monoclinic RbBiO2 [C2/c] / r2SCAN+rVV10 / change of the mean refractive index with pressure: 29.28 10⁻³ per GPa / largest stress-optic coefficient: 42.1 per TPa / largest acousto-optic figure of merit for longitudinal sound: 58.53 10⁻¹⁵ s³/kg / largest Brillouin figure n⁷p²/ρv: 478.9 10⁻⁹ m² s/kg